Calculated properties

Within r2SCAN+D4, Zr2PSe2 [R-3m] is found to have a sliding barrier ΔE<sub>slide</sub> of 1.99 meV/Å^2 and an interlayer sliding barrier (at the harder gap if there are two) of 1.99 meV/Å^2.
Within r2SCAN+rVV10, K2Ca5S2 [P-3m1] is found to have a sliding barrier ΔE<sub>slide</sub> of 0.19 meV/Å^2 and an interlayer sliding barrier (at the harder gap if there are two) of 0.19 meV/Å^2.
MoTeSe [P-3m1] was studied in optB86b-vdW, where its sliding barrier ΔE<sub>slide</sub> equals 2.01 meV/Å^2 and its interlayer sliding barrier (at the harder gap if there are two) equals 4.83 meV/Å^2.
rhombohedral Bi2Te3 [R-3m] was studied in r2SCAN+D4, where its sliding barrier ΔE<sub>slide</sub> equals 2.35 meV/Å^2 and its interlayer sliding barrier (at the harder gap if there are two) equals 2.35 meV/Å^2.
Within r2SCAN+D4, LaBiOSe<sub>2</sub> [P4/nmm] is found to have a sliding barrier ΔE<sub>slide</sub> of 14.07 meV/Å^2 and an interlayer sliding barrier (at the harder gap if there are two) of 14.07 meV/Å^2.
Within r2SCAN+D4, PtTe [R-3m] is found to have a sliding barrier ΔE<sub>slide</sub> of 11.82 meV/Å^2 and an interlayer sliding barrier (at the harder gap if there are two) of 11.82 meV/Å^2.
V<sub>2</sub>O<sub>3</sub>(OH)<sub>2</sub> [C2/m] was studied in r2SCAN+U+rVV10, where its sliding barrier ΔE<sub>slide</sub> equals 17.74 meV/Å^2.
CGT [R-3] was studied in r2SCAN+rVV10, where its sliding barrier ΔE<sub>slide</sub> equals 1.90 meV/Å^2 and its interlayer sliding barrier (at the harder gap if there are two) equals 1.90 meV/Å^2.
β-As2Te3 [R-3m] was studied in r2SCAN+D4, where its sliding barrier ΔE<sub>slide</sub> equals 2.09 meV/Å^2 and its interlayer sliding barrier (at the harder gap if there are two) equals 2.09 meV/Å^2.
CrOCl [Pmmn] was studied in r2SCAN+U+rVV10, where its sliding barrier ΔE<sub>slide</sub> equals 4.18 meV/Å^2.
niobium(IV) selenide [P-62c] was studied in r2SCAN+rVV10, where its sliding barrier ΔE<sub>slide</sub> equals 0.27 meV/Å^2 and its interlayer sliding barrier (at the harder gap if there are two) equals 0.27 meV/Å^2.
Within r2SCAN+rVV10, Rb2Sr2Ca5 [P-3m1] is found to have a sliding barrier ΔE<sub>slide</sub> of 0.15 meV/Å^2 and an interlayer sliding barrier (at the harder gap if there are two) of 0.15 meV/Å^2.
Sb<sub>3</sub>Se<sub>2</sub> [C2/m] was studied in r2SCAN+D4, where its sliding barrier ΔE<sub>slide</sub> equals 3.35 meV/Å^2.
ScInS<sub>3</sub> [P-1] was studied in r2SCAN+rVV10, where its sliding barrier ΔE<sub>slide</sub> equals 2.23 meV/Å^2 and its interlayer sliding barrier (at the harder gap if there are two) equals 2.23 meV/Å^2.
Within r2SCAN+D4, Si<sub>2</sub>Te [Cmcm] is found to have a sliding barrier ΔE<sub>slide</sub> of 4.89 meV/Å^2 and an interlayer sliding barrier (at the harder gap if there are two) of 4.89 meV/Å^2.
La<sub>3</sub>N<sub>2</sub> [P-3m1] was studied in r2SCAN+D4, where its sliding barrier ΔE<sub>slide</sub> equals 1.40 meV/Å^2 and its interlayer sliding barrier (at the harder gap if there are two) equals 1.40 meV/Å^2.